Within r²SCAN with HSE06 band edges, an Ag vacancy in trigonal AgScSe2 (space group P-3m1, trigonal) (growth conditions giving the lowest defect formation energy) is found to have a formation energy ΔEf with the Fermi level at the center of the bandgap of -0.38 eV.

Bi6FeNb3O18 (space group P1) was studied in r²SCAN+U shifted to the HSE06 gap, where its 589 nm refractive index for polarization 24° off the c-axis equals 2.40, its n(589 nm) at 20° from the b axis equals 2.42 and its n(589 nm) at 9° from the a axis equals 2.46.

Within r²SCAN+rVV10, Po2Se3S (space group C2/m) is found to have a volume per atom of 29.1 Å3/atom.

triclinic C12H16Cl2CuN4O2 (space group P-1, triclinic) was studied in r²SCAN+rVV10, where its distance to the convex hull equals 253 meV atom⁻¹, its cohesive energy (E_coh) equals 4.58 eV atom⁻¹ and its density ρ equals 1.79 g/cc.

Within r²SCAN+rVV10, Ga8Ge11Se81 glass (remark: a learned potential made the glass) is found to have a density ρ of 4.26 g/cc.

Within r²SCAN, trigonal Eu2O2S (space group P-3m1, trigonal) is found to have an unscreened plasma frequency of 0.99 eV, a root mean square (RMS) electron velocity on the Fermi surface of 1.09 ×10⁵ m/s, a λ × ρ0 of 65.4 ×10⁻¹⁶ Ω m², a lowest plasma frequency ωp of 0.78 eV, a ħω_p (max) of 1.07 eV and a ρλ along the most favorable axis of 61.7 ×10⁻¹⁶ Ω m².

Within r²SCAN+rVV10, monoclinic CdSbP (space group C2, monoclinic) is found to have an elastic tensor component C44 of 6.3 GPa, an elastic tensor component C55 of 34.9 GPa, an elastic tensor component C66 of 33.8 GPa, an elastic tensor component C15 of -6.4 GPa, an elastic tensor component C25 of 2.1 GPa and an elastic tensor component C35 of -15.1 GPa.

Within r²SCAN, rhombohedral Ag3PdF8 (space group R-3m, rhombohedral) is found to have a maximum ρλ over the transport axes of 51.6 ×10⁻¹⁶ Ω m² and a transport spin polarization of -100 %.